DFT results

r2SCAN+rVV10 predicts that InTeS2 in R-3m has a shear elastic modulus of 10.1 GPa, a Young's modulus E of 28.7 GPa, a Poisson's ratio of 0.43, a ρ of 5.06 g/cm^3, a B of 60.1 GPa and an A^U of 27.